Calculated properties

crystal & symmetry & theory & result \\
\hline
Ga2Al3As5 & C2 & BEEF-vdW & unit cell volume (20 atoms) 477.3 Å³ \\
BP & P63/mmc & rev-vdW-DF2 & unit cell volume (4 atoms) 63.37 Å³; volume per atom 15.84 Å³ \\
orthorhombic VTiSi4 & Amm2 & GGA-PBE & unit cell volume (Z = 2) 165.6 Å³; volume per atom 13.80 Å³ \\
monoclinic Ti4Ba2O9F2 & C2/m & r²SCAN & unit cell volume (34 atoms) 433.2 Å³ \\
Sr2VInAl2S8 & P-42m & PET-OMat-S (machine-learned potential) & unit cell volume (Z = 1) 355.0 Å³; volume per atom 25.36 Å³ \\
Ca2Si3 & Immm & GGA-PBEsol & unit cell volume 203.2 Å³; number of formula units Z 2 \\
KAcFeH6 & P3m1 & r²SCAN & unit cell volume (9 atoms) 102.2 Å³ \\
Hf2TaInC & P4/mmm & SG4 & unit cell volume 86.20 Å³; number of formula units Z 1 \\